Q: What does PBEsol+SOC give for F6RbU (space group R-3)?
A: The computed band-gap energy is 0.71 eV.

Task: estimate the DFT-PBEsol result for RuZn7 (space group Fm-3m) (+1% uniaxial strain along [001]).
Answer: computed band-gap energy 0.00 eV